Computed values

Q: What does MACE-MPA-0 (machine-learned potential) give for orthorhombic Ca2SiGeO6 (space group Pmc2_1)?
A: The cell volume is 268.2 Å³ and the number of formula units Z is 2.